Computed values

* Cd2Co3O8 (P-1): r2SCAN+U shifted to the HSE06 gap calculated absorption onset relative to the band gap 0.11 eV, optical absorption edge at 10 μm⁻¹ (direct transitions only) 2.58 eV, 589 nm absorption coefficient due to k-conserving transitions 0.00 per μm, ideal solar cell efficiency for a 0.5 μm thick absorber with direct absorption only 12.9 %